Calculated properties

| crystal | symmetry | functional | remark | result |
|---|---|---|---|---|
| Pb₄Mg₂Se₅Te | P3̄m1, No. 164 | B3LYP | - | unit cell volume 345.3 Å³; number of formula units Z 1; volume per atom 28.77 Å³ |
| AgRa₂ReO₆ | Fm3̄m, No. 225 | MS-PBEl | - | cell volume V 639.5 Å³; number of atoms in the cell 40 |
| NaDyO₂ | C2/c, No. 15 | r²SCAN+rVV10 | - | unit cell volume 428.8 Å³; number of atoms in the cell 32 |
| MgZnSi2P4 | I-4 | DFT-PBEsol | - | unit cell volume 316.0 Å³; number of atoms in the cell 16 |
| Si3Ge3N8 | Pm | revPBE+D3(BJ) | - | conventional cell volume 158.6 Å³; number of formula units Z 1 |
| KAsSeO6 | P312 | DFT-r2SCAN | - | cell volume V (Z = 1) 122.3 Å³ |
| LiF | Fm-3m | r²SCAN+rVV10 | - | cell volume V (8 atoms) 62.72 Å³ |
| Ba₂SrIn₂As₄ | C2/m, No. 12 | MACE-MPA-0+D3(BJ) (machine-learned potential) | - | unit cell volume 531.5 Å³; number of atoms in the cell 18 |
| In₂SnSiO₇ | Cm, No. 8 | DFT-PBEsol | - | volume of the conventional unit cell 293.3 Å³; number of atoms in the cell 22 |
| SrAu₂Sb₂ | P2₁/m, No. 11 | r²SCAN+rVV10 | - | unit cell volume (10 atoms) 253.6 Å³; volume per atom 25.36 Å³ |
| Ba2PI | P-3m1 | vdW-DF-cx | - | cell volume (Z = 1) 154.4 Å³ |
| NbRuCo₂ | P4/mmm, No. 123 | DFT-PBEsol | - | unit cell volume (Z = 1) 49.88 Å³; volume per atom 12.47 Å³ |
| Rb₂Li₂SnO₄ | C2/m, No. 12 | DFT-r2SCAN | - | unit cell volume (18 atoms) 244.6 Å³ |
| ordered Ge₀.₅Si₀.₅O₂ | Cmmm, No. 65 | DFT-PBE | - | conventional cell volume 106.4 Å³; number of atoms in the cell 12 |
| Zr₄TiZn | P4/mmm, No. 123 | optB88-vdW | - | unit-cell volume (Z = 1) 123.1 Å³ |
| rubidium orthovanadate | I4̄2m, No. 121 | r²SCAN+rVV10 | - | unit-cell volume 328.0 Å³; number of formula units Z 2 |
| Nb₁₁Os | Immm, No. 71 | DFT-r2SCAN | - | unit-cell volume 421.4 Å³; number of atoms in the cell 24 |
| Li₂NbVF₆ | R3, No. 146 | DFT (LDA) | doubtful | unit-cell volume (hexagonal axes, Z = 3) 294.8 Å³ |
| KCoSe2 | R-3m | PET-OMat-S (machine-learned potential) | - | cell volume (hexagonal axes) 261.2 Å³; number of atoms in the cell 12; volume per atom 21.76 Å³ |
| TlCu₅O₃ | P3̄m1, No. 164 | r²SCAN+U+rVV10 | - | cell volume V (18 atoms) 274.1 Å³ |
| Ba(OH)₂·H₂O | Pm, No. 6 | r²SCAN+rVV10 | - | unit cell volume (8 atoms) 84.48 Å³; volume per atom 10.56 Å³ |
| Ruddlesden-Popper Sr₂HfO₄ | - | DFT-r2SCAN | - | cell volume 212.3 Å³; number of formula units Z 2 |
| Pt₅ZnAs | P4/mmm, No. 123 | DFT-r2SCAN | - | volume of the unit cell 109.7 Å³; number of atoms in the cell 7; volume per atom 15.67 Å³ |
| Y₄PdCd | F4̄3m, No. 216 | DFT-r2SCAN | - | conventional cell volume (Z = 16) 2588 Å³ |
| BaOsGa3 | Pm-3m | DFT-r2SCAN | - | conventional cell volume (5 atoms) 114.1 Å³ |
| Pb₃ZnO₄ | Cm, No. 8 | rev-vdW-DF2 | - | volume of the unit cell 603.3 Å³; number of formula units Z 4 |
| B1 holmium nitride | - | DFT-PBEsol | - | cell volume V 109.2 Å³; number of formula units Z 4; volume per atom 13.65 Å³ |
| InTiTe₂ | P4/mmm, No. 123 | mBEEF | - | unit cell volume (Z = 1) 109.5 Å³; volume per atom 27.37 Å³ |
| Cd₅MgS₅Se | P31m, No. 157 | PET-OMat-S (machine-learned potential) | - | unit-cell volume 314.8 Å³; number of atoms in the cell 12 |
| Y₂NiTe | Cmcm, No. 63 | DFT-r2SCAN | - | volume of the conventional unit cell (16 atoms) 398.2 Å³ |
| Mg₃PbO₄ | I4mm, No. 107 | PBE+D3(BJ) | - | conventional cell volume 262.4 Å³; number of formula units Z 2 |
| Ir₃In₂S₂ | R3̄m, No. 166 | DFT-r2SCAN | - | unit cell volume (hexagonal axes, Z = 3) 378.8 Å³; volume per atom 18.04 Å³ |